Calculations on monoclinic rubidium dihydrogen orthophosphate in No. 11 with r2SCAN+rVV10 yield a cell volume (16 atoms) of 201.3 Å³.
Calculations on ZrPd5Zn in P4/mmm with DFT-PBEsol yield a cell volume of 110.7 Å³ and a number of formula units Z of 1.
Calculations on Sb$_{2}$Te$_{5}$ in No. 12 with rev-vdW-DF2 yield a cell volume of 494.8 Å³ and a number of formula units Z of 2.
Calculations on NaLi$_{2}$Cu$_{3}$Cl$_{6}$ in No. 157 with PBE+U yield a cell volume (Z = 1) of 261.3 Å³.
Calculations on A15 Ta3Au in Pm-3n with DFT (r2SCAN) yield a cell volume (Z = 2) of 141.4 Å³.
Calculations on TaIrSi in No. 11 with DFT (r2SCAN) yield a cell volume (Z = 6) of 265.1 Å³.
With CHGNet 0.3.0+D3(BJ) (machine-learned potential), we obtain for bismuth orthotantalate (BiTaO$_{4}$) in No. 141 a cell volume of 378.7 Å³, a number of atoms in the cell of 24 and a volume per atom of 15.78 Å³.
With DFT (r2SCAN), we obtain for NaBC$_{7}$ in No. 6 a cell volume of 301.3 Å³ and a number of formula units Z of 3.